Simulation summary

Calculations on Pb3RbBr7 (space group C2/m, no. 12) with r2SCAN+rVV10 yield a field gradient Vzz (Rb) of -4.31 ×10²¹ V/m², a field gradient's asymmetry (Rb) of 0.12, a quadrupole coupling size (Rb) of 13.9 MHz and a highest NQR line (Rb) of 6.97 MHz.

Calculations on LaSiP (space group Cmcm) with r2SCAN yield a field gradient Vzz (P) of 5.00 ×10²¹ V/m² and a field gradient's asymmetry (P) of 0.15.

With r2SCAN, we obtain for LaRu2Ga2 (space group I4/mmm) a field gradient Vzz (La) of 8.35 ×10²¹ V/m², a field gradient's asymmetry (La) of 0.00, a quadrupole coupling size (La) of 41.6 MHz, a highest NQR line (La) of 8.92 MHz, a field gradient Vzz (Ru) of 9.17 ×10²¹ V/m² and a field gradient's asymmetry (Ru) of 0.00.

With r2SCAN, we obtain for Y3Na3TeS8 (space group R-3m, no. 166) a field gradient Vzz (Te) of -4.81 ×10²¹ V/m² and a field gradient's asymmetry (Te) of 0.00.

Calculations on Na4PbS4 (space group P-421c) with r2SCAN yield a field gradient Vzz (S) of 16.6 ×10²¹ V/m², a field gradient's asymmetry (S) of 0.11, a quadrupole coupling size (S) of 27.9 MHz and a highest NQR line (S) of 14.0 MHz.

Calculations on WCa3N3 (space group P6_3/m, no. 176) with r2SCAN yield a field gradient Vzz (Ca) of 3.21 ×10²¹ V/m², a field gradient's asymmetry (Ca) of 0.38, a quadrupole coupling size (Ca) of 3.17 MHz, a highest NQR line (Ca) of 0.669 MHz, a field gradient Vzz (W) of 70.7 ×10²¹ V/m² and a field gradient's asymmetry (W) of 0.00.

With r2SCAN+U, we obtain for CuCaO2 (space group Pnma, no. 62) a field gradient Vzz (Ca) of 1.48 ×10²¹ V/m², a field gradient's asymmetry (Ca) of 0.87, a quadrupole coupling size (Ca) of 1.46 MHz, a highest NQR line (Ca) of 0.287 MHz, a field gradient Vzz (Cu) of 13.6 ×10²¹ V/m² and a field gradient's asymmetry (Cu) of 0.80.

With r2SCAN+rVV10, we obtain for Bi6IrNi (space group C2/m, no. 12) a field gradient Vzz (Ni) of 0.96 ×10²¹ V/m², a field gradient's asymmetry (Ni) of 0.89, a quadrupole coupling size (Ni) of 3.77 MHz and a highest NQR line (Ni) of 2.12 MHz.

With r2SCAN+rVV10, we obtain for Pb3Li2Br8 (space group C2/m, no. 12) a field gradient Vzz (Li) of 0.068 ×10²¹ V/m², a field gradient's asymmetry (Li) of 0.52, a quadrupole coupling size (Li) of 0.065 MHz and a highest NQR line (Li) of 0.034 MHz.

Calculations on Sr2Pt6GeP (space group Pmmn) with r2SCAN yield a field gradient Vzz (Sr) of 0.92 ×10²¹ V/m², a field gradient's asymmetry (Sr) of 0.29, a quadrupole coupling size (Sr) of 6.76 MHz, a highest NQR line (Sr) of 1.12 MHz, a field gradient Vzz (Ge) of -5.31 ×10²¹ V/m² and a field gradient's asymmetry (Ge) of 0.06.

With r2SCAN, we obtain for B19 PdTi (space group Pmma, no. 51) a field gradient Vzz (Ti) of 1.42 ×10²¹ V/m², a field gradient's asymmetry (Ti) of 0.86, a quadrupole coupling size (Ti) of 8.50 MHz and a highest NQR line (Ti) of 1.68 MHz.

Calculations on In4Pd (space group I4/mmm, no. 139) with r2SCAN yield a field gradient Vzz (Pd) of -0.54 ×10²¹ V/m², a field gradient's asymmetry (Pd) of 0.00, a quadrupole coupling size (Pd) of 8.59 MHz, a highest NQR line (Pd) of 2.58 MHz, a field gradient Vzz (In) of 11.2 ×10²¹ V/m² and a field gradient's asymmetry (In) of 0.24.

With r2SCAN, we obtain for Ca2BiRhO6 (space group P21/c) a field gradient Vzz (Ca) of -2.84 ×10²¹ V/m², a field gradient's asymmetry (Ca) of 0.61, a quadrupole coupling size (Ca) of 2.80 MHz, a highest NQR line (Ca) of 0.576 MHz, a field gradient Vzz (Bi) of -6.44 ×10²¹ V/m² and a field gradient's asymmetry (Bi) of 0.42.

With r2SCAN, we obtain for Ru3Fe3MgP4 (space group P-6m2, no. 187) a field gradient Vzz (Mg) of 0.51 ×10²¹ V/m², a field gradient's asymmetry (Mg) of 0.05, a quadrupole coupling size (Mg) of 2.45 MHz, a highest NQR line (Mg) of 0.735 MHz, a field gradient Vzz (Fe) of 4.55 ×10²¹ V/m² and a field gradient's asymmetry (Fe) of 0.76.

With r2SCAN+rVV10, we obtain for Sc2TeS2 (space group Immm, no. 71) a field gradient Vzz (S) of 0.50 ×10²¹ V/m², a field gradient's asymmetry (S) of 0.44, a quadrupole coupling size (S) of 0.845 MHz and a highest NQR line (S) of 0.436 MHz.

Calculations on Al4Ga3AgLa2 (space group P-4m2, no. 115) with r2SCAN yield a field gradient Vzz (La) of -4.01 ×10²¹ V/m², a field gradient's asymmetry (La) of 0.73, a quadrupole coupling size (La) of 20.0 MHz, a highest NQR line (La) of 4.04 MHz, a field gradient Vzz (Ag) of -8.43 ×10²¹ V/m² and a field gradient's asymmetry (Ag) of 0.00.